Simulation summary

1. KCuS [Pnma], K on Cu's site: r2SCAN+rVV10 with HSE06 band edges number of unpaired electrons in the +1 charge state 1, number of unpaired electrons in the 0 charge state 0.00
2. YPd6O8 [Fm-3m]: r2SCAN Pd–O nearest-neighbor distance 2.00 angstrom, Y–O nearest-neighbor distance 2.34 angstrom
3. RbAuPo [Pmma]: r2SCAN+rVV10 single-crystal elastic constant C11 37.2 GPa, single-crystal elastic constant C12 11.3 GPa, single-crystal elastic constant C13 20.2 GPa, single-crystal elastic constant C22 26.6 GPa, single-crystal elastic constant C23 7.9 GPa, single-crystal elastic constant C33 32.1 GPa
4. Sr3SmRhO6 [R-3c]: r2SCAN static relative permittivity 14
5. cubic Na2WO4: DD-RSH-CAM with spin-orbit coupling calculated energy gap 9.1 eV
6. tetragonal perovskite BaTiO3, point defect Cr_Ba: DD-RSH-CAM (remark: further charges may be stable; By its imaginary polar vibration the perfect crystal would distort at 0 K, and these numbers are for the undistorted form) no-phonon line energy for hole trapping by the defect in charge state 0 2.53 eV
7. MgHg2S3 [Cmc21], interstitial H: HSE06 (+1/0) charge transition level above the VBM 1.74 eV, (+1/0) charge transition level below the CBM 0.01 eV
8. trigonal PtSe2 (0001) deposited on cubic BAs (110): r2SCAN+rVV10 (remark: this method failed a lab check: work of separation) work of separation W_sep 0.343 J/m^2